{"compound": "CaMnO3", "space_group": "Pm-3m", "system": "at 5 GPa", "observed": "CaMnO3 (orthorhombic perovskite, Pnma) at ambient pressure: ordered moment = 2.75 μB (for Mn)", "method": "GGA-PBE", "largest spin moment on one atom [μB]": 2.609}
{"compound": "KYSiS4", "space_group": "P21", "method": "HSEsol", "volume [Å³ per atom]": 24.2}